Computed values

r²SCAN predicts that TaMoRhPt [Pmmm] has a density of states at the Fermi energy including spin-orbit interaction of 0.45 per eV per atom.
r²SCAN with HSE06 band edges predicts that a vacant Mg site in MgZn2Se3 [Cc] has a no. of unpaired e⁻ (charge -1) of 1 and a no. of unpaired e⁻ (charge -2) of 0.00.
r²SCAN+rVV10 gives C10H12P2 [P-1] (remark: doubtful: it includes the strain energy of another functional's geometry) a formation energy of -0.02 eV atom⁻¹.
HSE06 gives HgBe2Te3 [Imm2] a calculated minimum direct band gap of 2.155 eV.
r²SCAN+D3(BJ)-ATM predicts that K2PtTe2 [Cmc21] has a formation energy of -0.95 eV atom⁻¹.
r²SCAN+U predicts that CaNiP2O7 [P-1] has a single-crystal elastic constant C44 of 40.6 GPa, a single-crystal elastic constant C55 of 22.3 GPa, a single-crystal elastic constant C66 of 54.2 GPa, a single-crystal elastic constant C14 of 6.2 GPa, a single-crystal elastic constant C15 of -3.6 GPa and a single-crystal elastic constant C16 of 0.6 GPa.
r²SCAN gives the (131) face of Sc2Se3 [C2/c] (top layer Sc2Se3, then Sc2Se3, from the bulk band edges) a surface ionization energy of 5.38 eV.
r²SCAN+rVV10 gives GaTeSe2 [P1] a mean Bader charge on gallium atoms of 1.01 e, a mean Bader charge on tellurium atoms of 0.23 e and a mean Bader charge on selenium atoms of -0.62 e.